Simulation summary

Zn2STe (space group P-4m2, #115) by PBEsol -> bulk modulus K 62 GPa
Co2TcO4 (space group Imma, #74) by r2SCAN+U -> density 5.94 g cm⁻³, formation energy with respect to competing phases -21 meV atom⁻¹
germanium(II) chloride (space group Fdd2, #43) by DD-RSH-CAM with spin-orbit coupling -> calculated DD-RSH-CAM direct–fundamental gap difference E_g,dir − E_g 0.48 eV
SrMnO3 (space group Pm-3m), double counting: fixed, kelvin: 600 by PBEsol+DMFT at 600 K with a fixed double counting, paramagnetic -> long-time μ_loc (DMFT) 2.8 μB, equal-time local moment from DMFT 3.09 μB
Ni3Cu4Al8 (space group Pm-3m, #221) by PBE -> net magnetization 0.0 μB per atom
4H-SiC (space group P63mc), +0.5% biaxial strain in the (10-10) plane by PBE+D3(BJ) -> ΔE vs. the undeformed cell 0.897 meV atom⁻¹, avg. in-plane stress (+ = tension) 2.717 GPa
Li2Si7O15 (space group Aem2, #39) by r2SCAN, of the electrons alone, at long wavelengths -> birefringence 0.015, index of refraction (n) 1.501
CuBe2O2F (space group R-3m, #166) by r2SCAN -> bulk modulus K 172 GPa
thallium tin trichloride (space group R3c, #161) by r2SCAN -> net magnetization 0.0 μB per atom
Na6Se2O8FCl (space group Fm-3m, #225), on the lattice of Na6S2O8FCl by MS2 -> CBM effective mass 0.54 m0
chlorine pentafluoride (space group Cmc21, #36) by the RPA on formation and cohesion (on PBEsol's orbitals) -> formation energy E_f at the RPA level -0.36 eV/atom, cohesive energy in the random-phase approximation 1.03 eV/atom
In4SSe2Te3, sheet, on the lattice of Sb4SSe2Te3 by HSE06@PBE -> calculated minimum direct band gap 0.843 eV
GeSi2N4 (space group P21/m, #11), (010) face, 4.4 Å film by LDA -> surface ionization potential 6.1 eV
ScAlN2 (space group P3m1, #156), -3% biaxial strain in the (0001) plane by LAK -> calculated band gap E_g 3.3 eV
CsLiThTe3 (space group Cmcm) by r2SCAN -> ΔE_f -1.5 eV/atom
cubic antiperovskite Ca3NSb by PBE -> CBM effective mass 0.17 m0
SnSSe (space group P3m1, #156), two-dimensional crystal, 2 layers by PBE+D3(BJ) -> cleavage energy E_cl 0.3 J/m^2
tin(II) bromide iodide (space group Pnma, #62) by HSE06 -> calculated band gap E_g 3.0 eV
InAuCuSb (space group P3m1) by PET-OMat-S (machine-learned potential) (remark: without LO-TO splitting) -> highest-frequency Γ mode without LO–TO splitting 191 cm^-1
GaAlN2 (space group R3m, #160), +1% uniaxial strain along [1-100] by mBJ -> calculated band gap E_g 3.7 eV
MoB2O6 (space group Pmn21) by r2SCAN+U -> density 3.21 g cm⁻³, formation energy with respect to competing phases 42 meV atom⁻¹
NaSbTe2 (space group C2/c, #15) by r2SCAN -> net magnetization 0.0 μB per atom
titanium oxydifluoride (space group Cc, #9) by r2SCAN -> clamped-ion dielectric permittivity ε(∞) 3.30
Cs2HfO3 (space group Cmcm, #63) by HSE06 -> calculated band gap E_g 5.4 eV